DFT results

lanthanum rhodate [Imma, No. 74] | r2SCAN | effective mass of holes in the c direction 1.3 m₀ | hole effective mass along a 1.9 m₀ | effective hole mass parallel to b 18 m₀
TlCoZrS3 [P2_1/m, No. 11] | r2SCAN | effective hole mass parallel to b 2.0 m₀ | hole effective mass m_h* at 2° to the [101] axis 25 m₀
CaMnSnO4 [Imma] | r2SCAN+U | effective hole mass parallel to b 1.6 m₀ | hole effective mass along a 10 m₀
Na3NpCl6 [R-3, No. 148] | r2SCAN+rVV10 | effective mass of holes in the c direction 13 m₀
CuMgCoF6 [C2/c] | r2SCAN+U | hole effective mass m_h* at 7° to the [101] axis 7.1 m₀ | effective hole mass parallel to b 9.4 m₀ | hole effective mass m_h* at 23° to the [10−1] axis 34 m₀
Gd3AmZr4O14 [R-3m, No. 166] | r2SCAN | basal-plane hole effective mass 44 m₀ | effective mass of holes in the c direction 11 m₀
C14H16N2O2 [P2_1, No. 4] | r2SCAN+rVV10 | effective hole mass parallel to b 12 m₀ | hole band mass in a direction inclined at 5° to [001] 45 m₀
silver aluminate [I-42d, No. 122] | r2SCAN | basal-plane hole effective mass 2.1 m₀